Computed values

BiGaTa2Se8 (#3) | PBE+D3(BJ) | unit-cell volume 295.4 Å³ | number of atoms in the cell 12
In2Al4As3Sb3 (#156) | PBEsol | unit-cell volume 331.5 Å³ | number of formula units Z 1
Ir16Si31 (#217) | r2SCAN | unit-cell volume 1446 Å³ | number of formula units Z 2
KSr5Ti4NbVN12 (P4mm) | r2SCAN | unit-cell volume (Z = 1) 351.6 Å³ | volume per atom 14.65 Å³
AgGa (#221) | PBEsol | unit-cell volume 33.65 Å³ | number of formula units Z 1 | volume per atom 16.83 Å³
KScS2 (#164) | r2SCAN | unit-cell volume 93.05 Å³ | number of formula units Z 1
elpasolite Cs2AgBiCl6 | optB86b-vdW | unit-cell volume (Z = 4) 1242 Å³
MgNbO3 (R3c) | r2SCAN | unit-cell volume (hexagonal axes) 332.4 Å³ | number of atoms in the cell 30
BeZnCuGaSe4 (I-4) | PET-OMAD-S (machine-learned potential) | unit-cell volume (16 atoms) 326.3 Å³
PbPaWO6 (P-31c) | r2SCAN | unit-cell volume (18 atoms) 281.7 Å³ | volume per atom 15.65 Å³
Cs3Co2(ClO4)Cl6 (#38) | r²SCAN+U+rVV10 | unit-cell volume 795.5 Å³ | number of formula units Z 2 | volume per atom 24.86 Å³
InAu3O2 (#166) | PBEsol | unit-cell volume (hexagonal axes) 339.9 Å³ | number of formula units Z 3 | volume per atom 18.88 Å³